Zr4CoAg intermetallic (P4/mcc) by r²SCAN -> mean Bader atomic volume of zirconium 19.2 Å³, mean Bader atomic volume of cobalt 19.4 Å³, mean Bader atomic volume of silver 23.0 Å³
MnN2Br2 (C2/m) by r2SCAN+rVV10 -> mean Bader atomic volume of manganese 12.0 Å³, mean Bader atomic volume of nitrogen 19.2 Å³, mean Bader atomic volume of bromine 34.4 Å³
Sr2ScRhO6 (strontium scandium rhodium oxide) (Fm-3m) by r²SCAN -> mean Bader atomic volume of strontium 16.3 Å³, mean Bader atomic volume of scandium 7.8 Å³, mean Bader atomic volume of rhodium 9.6 Å³, mean Bader atomic volume of oxygen 12.7 Å³
BiSb3 (bismuth antimonide) (R-3m) by r2SCAN+rVV10 -> mean Bader atomic volume of bismuth 31.7 Å³, mean Bader atomic volume of antimony 32.4 Å³
galenobismutite (Bi2PbS4) by r2SCAN+rVV10 -> mean Bader atomic volume of lead 24.0 Å³, mean Bader atomic volume of bismuth 22.1 Å³, mean Bader atomic volume of sulfur 26.7 Å³
Sr2CuGeSi2 (Fmmm) by r²SCAN -> mean Bader atomic volume of strontium 19.5 Å³, mean Bader atomic volume of copper 20.4 Å³, mean Bader atomic volume of germanium 28.0 Å³, mean Bader atomic volume of silicon 25.3 Å³
Sn2AlPt2RhY3 (Amm2) by r²SCAN -> mean Bader atomic volume of yttrium 14.9 Å³, mean Bader atomic volume of rhodium 25.0 Å³, mean Bader atomic volume of platinum 29.5 Å³, mean Bader atomic volume of aluminum 11.2 Å³, mean Bader atomic volume of tin 23.6 Å³
Ta3Ga2 (P4/mbm) by r²SCAN -> mean Bader atomic volume of tantalum 16.6 Å³, mean Bader atomic volume of gallium 16.1 Å³